Simulation summary

Within r2SCAN+U, Ru2MnO6 (#162) is found to have a crystallographic density Dx of 6.06 g/cc, a formation energy ΔEcp relative to the most competing phases of 54 meV atom⁻¹ and an electronic density of states at the Fermi level N(EF) of 0.05 per eV per atom.
Within r2SCAN+rVV10, Li8HgCd3Cl16 (Pm) is found to have a crystallographic density Dx of 3.33 g/cc and a crystal binding energy relative to isolated atoms of 3.10 eV per atom.
PaTlF6 (#148) was studied in r2SCAN, where its crystallographic density Dx equals 6.62 g/cc, its formation energy ΔEcp relative to the most competing phases equals 11 meV atom⁻¹ and its crystal binding energy relative to isolated atoms equals 5.26 eV per atom.
Ho2PbS4 (#62) was studied in r2SCAN+rVV10, where its crystallographic density Dx equals 6.58 g/cc and its formation energy ΔEcp relative to the most competing phases equals 1 meV atom⁻¹.
Within r2SCAN, LiIn4F5 (I4/m) is found to have a crystallographic density Dx of 5.58 g/cc, a formation energy ΔEcp relative to the most competing phases of 81 meV atom⁻¹ and a crystal binding energy relative to isolated atoms of 3.62 eV per atom.
Al2CuNi3 (#164) was studied in r2SCAN, where its crystallographic density Dx equals 7.12 g/cc, its crystal binding energy relative to isolated atoms equals 4.65 eV per atom and its electronic density of states at the Fermi level N(EF) equals 0.54 per eV per atom.
Rh2CoSb (I4/mmm) was studied in PBE, where its crystallographic density Dx equals 10.84 g/cc, its formation energy ΔEcp relative to the most competing phases equals 73 meV atom⁻¹, its crystal binding energy relative to isolated atoms equals 4.96 eV per atom and its electronic density of states at the Fermi level N(EF) equals 0.40 per eV per atom.
Within r2SCAN, FeCrTi2 (#225) is found to have a crystallographic density Dx of 6.14 g/cc, a formation energy ΔEcp relative to the most competing phases of 76 meV atom⁻¹, a crystal binding energy relative to isolated atoms of 4.42 eV per atom and an electronic density of states at the Fermi level N(EF) of 0.84 per eV per atom.
Within vdW-DF3-opt2, α-MoTe2 is found to have a crystallographic density Dx of 7.72 g/cc and a formation energy ΔEcp relative to the most competing phases of -79 meV atom⁻¹. Measurements on it find a density of 7.7 g/cm³.
KSbP2S6 (#19) was studied in r2SCAN+rVV10, where its crystallographic density Dx equals 2.82 g/cc and its crystal binding energy relative to isolated atoms equals 3.50 eV per atom.
Ga3Na2N3 (#156) was studied in r2SCAN, where its crystallographic density Dx equals 3.97 g/cc, its formation energy ΔEcp relative to the most competing phases equals 86 meV atom⁻¹, its crystal binding energy relative to isolated atoms equals 3.53 eV per atom and its electronic density of states at the Fermi level N(EF) equals 0.11 per eV per atom.
MoMnKF6 (#47) was studied in r2SCAN+U, where its crystallographic density Dx equals 3.47 g/cc and its formation energy ΔEcp relative to the most competing phases equals 9 meV atom⁻¹.
Within r2SCAN, Al2Cu5Pt8 (#87) is found to have a crystallographic density Dx of 15.38 g/cc, a crystal binding energy relative to isolated atoms of 5.19 eV per atom and an electronic density of states at the Fermi level N(EF) of 0.45 per eV per atom.
AlBe2LiS4 (#121) was studied in r2SCAN, where its crystallographic density Dx equals 2.24 g/cc, its formation energy ΔEcp relative to the most competing phases equals 56 meV atom⁻¹ and its crystal binding energy relative to isolated atoms equals 4.37 eV per atom.
Within r2SCAN+D4, HSF (#82) is found to have a crystallographic density Dx of 1.97 g/cc.
IBr3Cl2 (#15) was studied in rev-vdW-DF2, where its crystallographic density Dx equals 3.46 g/cc and its formation energy ΔEcp relative to the most competing phases equals 105 meV atom⁻¹.
Ta3TiS8 (#160) was studied in r2SCAN+rVV10, where its crystallographic density Dx equals 5.97 g/cc, its formation energy ΔEcp relative to the most competing phases equals 54 meV atom⁻¹, its crystal binding energy relative to isolated atoms equals 5.78 eV per atom and its electronic density of states at the Fermi level N(EF) equals 0.36 per eV per atom.
Within r2SCAN+U+rVV10, FeRbCl4 (#62) is found to have a crystallographic density Dx of 2.63 g/cc.
CoTeO3 (#62) was studied in r2SCAN+U+rVV10, where its crystallographic density Dx equals 6.51 g/cc and its formation energy ΔEcp relative to the most competing phases equals 12 meV atom⁻¹.
Within r2SCAN, Zr5Mn2N8 (#139) is found to have a crystallographic density Dx of 6.17 g/cc, a crystal binding energy relative to isolated atoms of 6.31 eV per atom and an electronic density of states at the Fermi level N(EF) of 0.177 per eV per atom.
Within r2SCAN, CdPdMg2 (#225) is found to have a crystallographic density Dx of 6.23 g/cc, a formation energy ΔEcp relative to the most competing phases of 35 meV atom⁻¹, a crystal binding energy relative to isolated atoms of 2.55 eV per atom and an electronic density of states at the Fermi level N(EF) of 0.29 per eV per atom.
Within r2SCAN+rVV10, CdLi2S2 (#164) is found to have a crystallographic density Dx of 3.70 g/cc, a formation energy ΔEcp relative to the most competing phases of 31 meV atom⁻¹ and a crystal binding energy relative to isolated atoms of 3.33 eV per atom.
ThBaS6 (#200) was studied in r2SCAN, where its crystallographic density Dx equals 5.19 g/cc, its formation energy ΔEcp relative to the most competing phases equals 40 meV atom⁻¹ and its crystal binding energy relative to isolated atoms equals 4.70 eV per atom.
Within r2SCAN+U, LiCo5O6 (C2/m) is found to have a crystallographic density Dx of 5.86 g/cc.